Formula; Symmetry; Theory; Excess of the smallest direct bandgap over the fundamental bandgap at the DD-r2SCANH level [eV]
HP-RbB3O5; -; DD-r2SCANH with spin-orbit coupling; 0.00
MgSn(BO3)2; R-3c, #167; DD-r2SCANH with spin-orbit coupling; 0.05